When Hg4 S1 Se2 Te1 (Cm) is calculated with r2SCAN+SOC, the cell volume V is 475.5 Å³ and the number of formula units Z is 2.

When K2O2 (Cmce) is calculated with AM05, the cell volume V is 304.3 Å³ and the number of formula units Z is 4.

We ran PET-OMAD-S (machine-learned potential) on Al3 Cu1 Sb2 Te2 (P-4m2) and found that its unit cell volume is 224.2 Å³ and its number of atoms in the cell is 8.

When Ga2 In2 Lu1 N5 (Imm2) is calculated with HSE06, the unit cell volume is 279.7 Å³ and the number of atoms in the cell is 20.

We ran PBEsol on N6 Ta3 Ti1 Zr2 (R32) and found that its volume of the unit cell (hexagonal axes, 36 atoms) is 384.2 Å³.

When Bi1 Ge1 Rb1 S4 (P21/c) is calculated with HSE06, the unit cell volume (28 atoms) is 814.8 Å³ and the volume per atom is 29.10 Å³.

When Ag1 Ge1 Yb1 (P-62m) is calculated with PBEsol, the conventional cell volume (Z = 3) is 179.0 Å³.

We ran PBEsol on As1 Ba2 P1 Zn1 (Ima2) and found that its unit-cell volume (Z = 4) is 570.9 Å³.

When Cu2AlGaO4 (P-6m2) is calculated with r2SCAN, the volume of the conventional unit cell is 166.3 Å³ and the number of atoms in the cell is 16.

When B1 Hg2 Li1 Se4 (I-4) is calculated with WC, the cell volume is 364.0 Å³ and the number of formula units Z is 2.

We ran PET-MAD-S 1.6+D3(BJ) (machine-learned potential) on chalcopyrite CdSnAs2 and found that its unit cell volume (16 atoms) is 446.5 Å³.

When Au1 Mo1 Pt1 (Cmmm) is calculated with EAM (force field), the conventional cell volume is 194.5 Å³, the number of formula units Z is 4 and the volume per atom is 16.21 Å³.

We ran r2SCAN on InGa4PN3Sb (Cm) and found that its volume of the conventional unit cell (20 atoms) is 331.6 Å³.

When β′-AgZn (Pm-3m) is calculated with r2SCAN, the volume of the unit cell (2 atoms) is 31.04 Å³.

We ran OFR2 on CsKPbF6 (P3m1) and found that its unit cell volume (9 atoms) is 158.7 Å³.

We ran PET-OMat-S (machine-learned potential) on scheelite CaWO4 and found that its cell volume is 325.7 Å³ and its number of formula units Z is 4.

We ran PET-MAD-S 1.6 (machine-learned potential) on Cu3 Ir1 (Pmm2) and found that its unit-cell volume (Z = 1) is 49.40 Å³.

When Hg1 S3 Sn1 Te2 Zn3 (Cm) is calculated with PBEsol, the volume of the unit cell (20 atoms) is 502.6 Å³.

When Mg1 N4 Ti3 (Cmmm) is calculated with r2SCAN, the unit cell volume is 152.6 Å³ and the number of atoms in the cell is 16.

When CeTe3 (Cmcm) is calculated with revPBE+D3, the unit-cell volume (16 atoms) is 464.6 Å³ and the volume per atom is 29.04 Å³.

When Cs1 La1 Se2 (P-3m1) is calculated with vdW-DF2, the unit cell volume (Z = 1) is 157.3 Å³ and the volume per atom is 39.32 Å³.

We ran r2SCAN on Ag6 La2 Sr1 (P6/mmm) and found that its cell volume (9 atoms) is 227.5 Å³.

When H1 P1 Zn1 (Cc) is calculated with r2SCAN, the volume of the conventional unit cell is 198.7 Å³, the number of atoms in the cell is 12 and the volume per atom is 16.56 Å³.

When MgGaInO4 (Imma) is calculated with MACE-MPA-0+D3(BJ) (machine-learned potential), the unit cell volume (28 atoms) is 328.4 Å³.